Computed values

| Compound | Space group | Case | Functional | Remark | Result |
|---|---|---|---|---|---|
| AlNiZr | P6_3/mmc | - | PET-OMat-S (machine-learned potential) | - | formation energy -0.56 eV/atom |
| Hg6MgSe5Te2 | R3m | -2.4% biaxial strain in the (0001) plane, other dimensions held | HSE06 | - | energy relative to the unstrained cell 12.58 meV/atom; mean in-plane stress, positive in tension -2.869 GPa |
| GaVS4 | Pnc2 | - | HSE06 | - | volume 18.2 Å³/atom |
| Sn3Ca5O | I4/mcm | - | Meep, on r2SCAN | - | wire-grid extinction ratio at 248 nm 17.0 dB; wire-grid transmittance at 248 nm 41 % |
| CdHgS2 | I-42d | - | HSE06 | - | calculated band gap 1.25 eV |
| Ba5Mg4Ag4 | I4/m | (130) surface | r2SCAN | - | work function 2.36 eV |
| Fe4AlGaB4 | C2/m | - | TPSS | - | density of states within about 0.4 eV of the Fermi level 0.355 states/eV per atom; spin polarisation near the Fermi level -4.73 %; largest spin moment on one atom 1.414 μB |
| Zn4S3Te | R3m | - | PBE0 | without LO-TO splitting | highest zone-center phonon frequency 336 cm-1 |